Within r2SCAN+rVV10, Pd3Te4 (space group #164) is found to have a net magnetization of 0.00 Bohr magnetons per atom.